formula	space group	case	theory	remark	result
Sr4TmO(BO3)3(010) slab	Cm	-	band alignment in G0W0 (on r2SCAN's bands)	from the mean of two faces 1.1 eV apart; a learned potential puts a cut that couldn't be used 0.37 J/m² lower; 4f levels left out	surface ionisation energy by G0W0 at the most stable face 7.58 eV; surface electron affinity by G0W0 at the most stable face 0.61 eV
InGaAl2O6(100) slab	C2/c	-	band alignment in G0W0 (on r2SCAN's bands)	-	surface ionisation energy by G0W0 at the most stable face 9.99 eV; surface electron affinity by G0W0 at the most stable face 5.40 eV
yttrium oxytelluride (Y2O2Te)	I4/mmm	(001) facet	band alignment in G0W0 (on r2SCAN's bands)	-	surface ionisation energy by G0W0 at the most stable face 7.05 eV; surface electron affinity by G0W0 4.80 eV
LuAlS3(0001) slab	P-3m1	-	band alignment in G0W0 (on r2SCAN's bands)	-	surface ionisation energy by G0W0 at the most stable face 6.03 eV; surface electron affinity by G0W0 3.15 eV